compound, space group, case, theory, result
MgScNO, P4/mmm, at 3 GPa, TM, mean atomic volume 10.5 Å^3/atom
CsTiBr3, C2/m, -, hybrid DFT (HSE06), largest unsigned sphere-projected magnetic moment among titanium sites 1.66 μB
C6H12K2MnN8O16, P-1, -, r²SCAN+U+rVV10, single-crystal elastic constant C45 -1.4 GPa; single-crystal elastic constant C46 -4.5 GPa; single-crystal elastic constant C56 -0.3 GPa
Pd8GaSb2, C2/m, -, DFT (r2SCAN), average Bader charge of Pd -0.24 e; average Bader charge of Ga 0.66 e; average Bader charge of Sb 0.63 e